Calculated properties

PBEsol run on Mg5Hg2O7 (space group R-3m) finished: volume of the conventional unit cell (hexagonal axes) = 449.8 Å³, number of atoms in the cell = 42
r2SCAN run on YNi3AlB (space group P6/mmm) finished: volume of the conventional unit cell = 154.4 Å³, number of atoms in the cell = 12, volume per atom = 12.87 Å³
HISS run on PtAuBi3 (space group P21/m) finished: volume of the conventional unit cell (Z = 2) = 257.8 Å³
PBEsol run on ScPdSn (space group P-62m) finished: volume of the conventional unit cell = 170.3 Å³, number of formula units Z = 3
r²SCAN+U run on Sr3Cu2O5 (space group Immm) finished: volume of the conventional unit cell = 279.8 Å³, number of atoms in the cell = 20
r2SCAN run on BaNa2SnS2Se2 (space group C2) finished: volume of the conventional unit cell = 454.5 Å³, number of atoms in the cell = 16
r²SCAN+SOC run on Ru3Al2B2 (space group Cmmm) finished: volume of the conventional unit cell = 155.7 Å³, number of formula units Z = 2
SevenNet-l3i5 (machine-learned potential) run on Mn6AuGaC2 (space group P4/mmm) finished: volume of the conventional unit cell = 119.7 Å³, number of atoms in the cell = 10, volume per atom = 11.97 Å³
PW91 run on InC (space group P63/mmc) finished: volume of the conventional unit cell = 66.04 Å³, number of formula units Z = 2, volume per atom = 16.51 Å³
PBE run on Y4Hf3ZrO14 (space group R-3m) finished: volume of the conventional unit cell (hexagonal axes, 66 atoms) = 871.7 Å³
r²SCAN+rVV10 run on Rb2TlPo6 (space group P4/mmm) finished: volume of the conventional unit cell = 382.3 Å³, number of atoms in the cell = 9
r²SCAN+rVV10 run on TiPdAl (space group P63/mmc) finished: volume of the conventional unit cell (Z = 2) = 90.52 Å³, volume per atom = 15.09 Å³